When Fr<sub>2</sub>Li<sub>2</sub>Hg<sub>2</sub>TeSe<sub>3</sub> (C2, #5) is calculated with PBEsol, the formation energy is -0.85 eV/atom.
When Tb<sub>3</sub>InS<sub>6</sub> (Pnnm, #58) is calculated with r²SCAN, the formation energy is -2.00 eV/atom.
When LaCu<sub>2</sub> (P6/mmm, #191) is calculated with LAK, the formation energy is -0.17 eV/atom.
We ran r2SCAN+rVV10 on Eu2BiH (P4/nmm) and found that its formation energy is -1.00 eV/atom.
When Ca<sub>4</sub>In<sub>3</sub> (R-3m, #166) is calculated with r²SCAN, the formation energy is -0.48 eV/atom.
When Zr<sub>2</sub>Co<sub>2</sub>SnTe (R3m, #160) is calculated with r2SCAN+rVV10, the formation energy is -0.66 eV/atom.
When LaNi<sub>4</sub>As<sub>2</sub> (P4<sub>2</sub>/mnm, #136) is calculated with r²SCAN, the formation energy is -0.58 eV/atom.
When SrCoNiP2 (F222) (F222 order) is calculated with PBEsol, the formation energy is -0.86 eV/atom.
We ran r²SCAN on Ta3NbGa2B2 (P3m1) and found that its formation energy is -0.54 eV/atom.
When alluaudite-type NaMn<sub>3</sub>(HPO<sub>4</sub>)<sub>2</sub>(PO<sub>4</sub>) is calculated with r2SCAN+U, the formation energy is -2.28 eV/atom.
When FeRhPt (I4mm) is calculated with PBEsol (remark: not the ground state), the formation energy is -0.09 eV/atom.
When Sn<sub>2</sub>MnSe<sub>3</sub>S<sub>3</sub> (Cm, #8) is calculated with LDA (remark: doubtful: it includes the strain energy of another functional's geometry), the formation energy is -0.43 eV/atom.
When Y<sub>3</sub>AlO (Pm-3m, #221) is calculated with r²SCAN, the formation energy is -1.50 eV/atom.
We ran r²SCAN on CaHfO<sub>3</sub> (Cmcm, #63) and found that its formation energy is -3.59 eV/atom. Experimentally, CaHfO3 (Pnma) has a formation enthalpy of -433 kcal/mol (298 K).
We ran r²SCAN on Eu2Co(SO4)2(TeO3)2 (P-1) and found that its formation energy is -1.89 eV/atom.
We ran r²SCAN on CsSiAsTe (P6<sub>3</sub>mc, #186) and found that its formation energy is -0.63 eV/atom.
When CaMgAl3 (I-4m2) is calculated with r²SCAN, the formation energy is -0.20 eV/atom.
We ran r2SCAN+rVV10 on C<sub>7</sub>H<sub>5</sub>FN<sub>2</sub>S (P2<sub>1</sub>/c, #14) and found that its formation energy is -0.15 eV/atom.
We ran HSE06 on Ag5Si3 (C2/m) and found that its formation energy is 0.28 eV/atom.
When ZnAg7 (Fm-3m) is calculated with BEEF-vdW, the formation energy is -0.01 eV/atom.
We ran MACE-MPA-0 (machine-learned potential) on Ca<sub>3</sub>Y<sub>3</sub>P<sub>3</sub>TeS<sub>2</sub> (Cm, #8) and found that its formation energy is -1.70 eV/atom.
When KSrBP<sub>2</sub>O<sub>8</sub> (Cc, #9) is calculated with r²SCAN, the formation energy is -2.74 eV/atom.
When Ge<sub>3</sub>Sn<sub>2</sub>S<sub>3</sub>Te<sub>2</sub> (Cm, #8) is calculated with PBEsol, the formation energy is -0.25 eV/atom.
We ran r²SCAN on CsMgSb (P4/nmm, #129) and found that its formation energy is -0.74 eV/atom.